r2SCAN+rVV10 gives a film of hexagonal CrSb(10-11) on cubic HfN(100) an interface separation energy of 2.10 J/m², a smallest cross-interface atomic separation of 2.03 angstrom and a work function difference (CrSb minus HfN) of 1.37 eV.

r2SCAN gives SrNi2Rh intermetallic in R-3m, #166 a calculated bandgap energy of 0.0 eV.

PBEsol predicts that rh-indium oxide ([1-100], [11-20] shear strain component = +2.25%) has an electron band mass of 0.15 mₑ. In the lab, unstrained In2O3 (Ia-3) shows an electron mass of 0.3 m_e (crystalline).

r2SCAN predicts that Ti4CoRh3 intermetallic in P4/mmm, #123 has a slope of ln(magnetic moment) vs. ln(volume) of 2.93 and a bulk modulus of 193 GPa.

r2SCAN gives a dilute Si solute in Zr4Fe2N in Fd-3m (remark: it replaces Fe) an enthalpy of dissolution per solute atom at saturation of 0.65 eV and a solute-induced volume change of 2.3 Å³ per solute atom.

r2SCAN predicts that the (001) surface of CaPtGe in P21/c (7.0 Å film) has a surface energy γ of 1.4 J/m².

r2SCAN predicts that ZnGa4Al7 in P-3m1 has an atomic volume of 16 Å3/atom.

r2SCAN predicts that BaYGa2 intermetallic in P4/mmm, #123 has a bare Drude plasma energy of 4.49 eV, a lowest principal unscreened plasma frequency of 3.19 eV, a lowest bulk plasmon energy of 10.71 eV, a quasi-static Q_LSPR (−ε_1/ε_2) at 633 nm of 0.10, an absorptance averaged over the solar spectrum in the opaque limit of 43 % and a luminous transmittance of a 10 nm thick film of 23 %.